Sr2ZrPbO6 [P4/mmm] by PBE -> conventional cell volume 150.7 Å³, number of formula units Z 1, volume per atom 15.07 Å³
Er2Al3N5 [Pmn21] by r2SCAN -> unit cell volume (Z = 8) 949.6 Å³
Bi2O5Te [C2/c] by r2SCAN+rVV10 -> cell volume V (Z = 16) 2075 Å³, volume per atom 16.21 Å³
Nb2Ta2HfC5 [Imm2] by r2SCAN -> volume of the unit cell 228.2 Å³, number of atoms in the cell 20, volume per atom 11.41 Å³